Simulation summary

crystal, symmetry, theory, result
cubic PdSe2, -, PET-MAD-S 1.6 (machine-learned potential), volume of the unit cell 245.7 Å³; number of formula units Z 4
Al2Rh2NiCoTi2, P-4m2, r2SCAN, volume of the unit cell 106.8 Å³; number of formula units Z 1
InN, F-43m, r2SCAN, volume of the unit cell (8 atoms) 125.3 Å³
cubic antiperovskite Ca3GeO, Pm-3m, PBEsol, volume of the unit cell (5 atoms) 102.3 Å³; volume per atom 20.45 Å³
Tc2LaRbO6, Pmma, r2SCAN, volume of the unit cell 252.4 Å³; number of atoms in the cell 20; volume per atom 12.62 Å³
InHf2C MAX phase, P63/mmc, r2SCAN, volume of the unit cell 140.2 Å³; number of atoms in the cell 8
TiSnPt10P2, I4/mmm, PBEsol, volume of the unit cell 428.8 Å³; number of atoms in the cell 28; volume per atom 15.31 Å³
δ-NbN, -, MS2, volume of the unit cell 84.63 Å³; number of atoms in the cell 8